DFT results

Crystal & Space group & Functional & Result \\
\hline
TaMo2Se6 & C2/m, no. 12 & r²SCAN+rVV10 & monolayer thickness t (top to bottom atomic plane) 3.64 Å; single-layer strain on separation from the parent crystal 0.0 %; center-to-center distance between adjacent layers in the bulk 6.54 Å; minimum interlayer atom–atom distance 3.74 Å \\
VHSe2 & R3m, no. 160 & r²SCAN+rVV10 & monolayer thickness t (top to bottom atomic plane) 3.35 Å; single-layer strain on separation from the parent crystal 0.0 %; center-to-center distance between adjacent layers in the bulk 6.63 Å; minimum interlayer atom–atom distance 3.77 Å \\
Sr2RhGe & R3m, no. 160 & r²SCAN+rVV10 & monolayer thickness t (top to bottom atomic plane) 3.85 Å; single-layer strain on separation from the parent crystal 2.0 %; center-to-center distance between adjacent layers in the bulk 8.20 Å; minimum interlayer atom–atom distance 4.75 Å \\
Ta2NiSe6 & C2/m, no. 12 & r²SCAN+rVV10 & monolayer thickness t (top to bottom atomic plane) 3.77 Å; center-to-center distance between adjacent layers in the bulk 6.25 Å; minimum interlayer atom–atom distance 3.55 Å \\
C5H5AgN2O2 & P21/c & r²SCAN+rVV10 & monolayer thickness t (top to bottom atomic plane) 6.32 Å; center-to-center distance between adjacent layers in the bulk 6.47 Å; minimum interlayer atom–atom distance 2.19 Å \\
HfTaTe4 & P2/m, no. 10 & r²SCAN+rVV10 & monolayer thickness t (top to bottom atomic plane) 3.58 Å; single-layer strain on separation from the parent crystal 0.2 %; center-to-center distance between adjacent layers in the bulk 7.00 Å; minimum interlayer atom–atom distance 4.03 Å \\